Calculated properties

Compound; Space group; System; Functional; Remark; Result
Hg2CdTe2Se; Cmc21; -; HSE06 with spin–orbit coupling; -; "300 K conductivity-to-relaxation-time ratio (undoped) 0.0076 ×10¹⁸ per Ω m s; 600 K conductivity-to-relaxation-time ratio (undoped) 0.22 ×10¹⁸ per Ω m s; 900 K conductivity-to-relaxation-time ratio (undoped) 0.77 ×10¹⁸ per Ω m s"
LaPd2Ga; Pnma; -; r2SCAN meta-GGA; -; "single-crystal elastic constant C44 31.6 GPa; single-crystal elastic constant C55 41.8 GPa; single-crystal elastic constant C66 28.5 GPa"
SrAuAl; Pnma; on the lattice of CaAuAl; DFT (PBEsol); -; calculated energy band gap 0.00 eV
Rh5IrIn6; P2/m; 193Ir Mössbauer spectrum; r2SCAN meta-GGA; -; Ir isomer shift relative to Ir metal -1.42 mm/s
MoNi2Zn; P4/mmm; (110) surface, 7.4 Å film; DFT (PBEsol); -; WF 4.57 eV
Bi2FeF8; C2/m; -; r²SCAN+U; -; single-crystal elastic constant C46 13.0 GPa
Co2FeAl0.25Si0.75; Fm-3m; random solid solution; r2SCAN meta-GGA; -; "mean magnitude of ms(Co) inside atomic spheres 1.48 Bohr magnetons; mean magnitude of ms(Fe) inside atomic spheres 3.06 Bohr magnetons; mean magnitude of ms(Al) inside atomic spheres 0.06 Bohr magnetons"
Mg3SiO4F2; Pnma; at 300 K; r2SCAN meta-GGA; -; "κL along a in a single 100 nm grain 5.7 W/(m K); lattice contribution to the thermal conductivity along b within one grain of size 100 nm 6.3 W/(m K); κL ∥ c (within one 100 nm grain) 7.2 W/(m K)"
Ti2CdI4; C2/m; -; SOGGA; -; volume 31.2 Å^3/atom
AuAgCu; Imm2; -; DFT (PBEsol); without LO-TO splitting; highest-frequency Γ mode without LO–TO splitting 179 cm-1
La2CuInS5; Cmc21; at 300 K; r2SCAN meta-GGA; -; "κL along a in a single 100 nm grain 1.9 W/(m K); lattice contribution to the thermal conductivity along b within one grain of size 100 nm 1.2 W/(m K); κL ∥ c (within one 100 nm grain) 1.2 W/(m K)"
TaNi2Te3; P21/m; -; DFT (PBEsol); -; magnetization M 0.00 μ_B/atom
CsTiGeI6; C2; -; r²SCAN+U+rVV10 shifted to the HSE06 gap; -; "long-wavelength index of refraction 2.15; ε∞ 4.62; 589 nm refractive index 2.62; static electronic birefringence 0.144; refractive-index anisotropy at 589 nm 0.802; direct absorption edge (α = 1 μm⁻¹) 2.06 eV"
NaTaN2; R-3m; -; HSE06 hybrid DFT; -; calculated minimum vertical gap between the valence and conduction bands 2.92 eV
HoMnPS; P-1; -; r²SCAN+rVV10; 4f moments left out; magnetization M 0.00 μ_B/atom
AgMgSn2Se4; P2/m; -; r2SCAN meta-GGA; -; bulk modulus B0 62 GPa
La3Au4Zn4; Immm; -; r2SCAN meta-GGA; metallic, and in good metals electrons carry most of the heat; "ratio of bulk to shear moduli (K/G) 5.10; longitudinal sound velocity 3.18 km s⁻¹; transverse sound velocity 1.25 km s⁻¹; average sound velocity 1.42 km s⁻¹; TD 152 K; theoretical minimum κL 0.41 W/(m K)"
LiF(100) (Fm-3m)/SrZn2P2(10-11) (P-3m1); -; -; r²SCAN+rVV10; -; "work of separation 0.327 J m⁻²; shortest interatomic distance across the interface 2.66 angstrom; interfacial dipole -0.800 eV"
ordered Rb0.5K0.375Li0.125Br; R-3m; -; HSE06 hybrid DFT; -; calculated energy band gap 5.44 eV
La3SbN2; Pmmn; -; r²SCAN shifted to the HSE06 gap with spin–orbit coupling; -; "na(589 nm) 3.60; refractive index at 589 nm for light polarized along b 3.80; refractive index n in the crystallographic c direction at λ = 589 nm 3.87"
Ca2UN3; Immm; -; r2SCAN meta-GGA; -; "density of states effective mass for electrons 2.1 mₑ; CB effective density of states at 300 K 7.4e+19 per cm³; energy separation to the next conduction band of the same spin 0.32 eV; effective mass (holes) 14 mₑ; density-of-states mass md* for holes 12 mₑ; VB effective density of states at 300 K 1.1e+21 per cm³"
In3AlP4; P-43m; Pr on In's site, in the growth that favours it most; r²SCAN with HSE06 band edges; -; E_form (EF at midgap) 1.96 eV
beta-Ga2O3; C2/m; S on O's site; HSE06 hybrid DFT; -; "metastable (3+/2+) CTL above the VBM 0.53 eV; metastable (3+/2+) CTL below the CBM 3.65 eV; metastable (2+/1+) CTL above the VBM 2.06 eV; metastable (2+/1+) CTL below the CBM 2.13 eV; metastable (1+/0) CTL above the VBM 1.05 eV; metastable (1+/0) CTL below the CBM 3.14 eV"
B2 RhAl; Pm-3m; -; r2SCAN meta-GGA; -; "interband contribution to ε2 at 0.5 eV 12; interband contribution to ε2 at 0.75 eV 21; interband contribution to ε2 at 1 eV 21; interband contribution to ε2 at 1.25 eV 19; interband contribution to ε2 at 1.5 eV 17; interband contribution to ε2 at 2 eV 14"
TiMoReS6; Cm; at 4.5 GPa; BEEF-vdW; -; N(E) within ~0.2 eV of EF 0.205 states/eV per atom
Sc4GaBiO; Cmcm; -; r2SCAN meta-GGA; -; "net magnetization 0.12 T; Fermi-level spin polarization 20 %"
MnPd12Cu3; P4/mmm; -; r2SCAN meta-GGA; -; "average Bader volume of Mn 10.6 Å^3; average Bader volume of Pd 15.4 Å^3; average Bader volume of Cu 11.2 Å^3"
Ca2MgSn3Te6; C2/m; -; HSE06 hybrid DFT; -; calculated energy band gap 0.83 eV
Co3Ni; Pm-3m; double counting: fixed, bands: r2scan, kelvin: 600; r²SCAN+DMFT at 600 K with a fixed double counting, paramagnetic; -; "band gap of the paramagnetic state from DMFT 0.0 eV; max. long-lived local moment mz (DMFT, PM phase) 0.71 Bohr magnetons"
Li3LaAs2; P-3m1; -; HSE12; -; average electron effective mass 0.29 mₑ
MgGa2/AlGaN2(000-1); -; -; r²SCAN with HSE06 band edges; this method failed its lab check; "Schottky barrier height for electrons 0.93 eV; Schottky barrier height for holes 3.25 eV"
CdO(11-20) surface; P63/mmc; 9.6 Å film; HSE06 hybrid DFT; -; surface EA 4.50 eV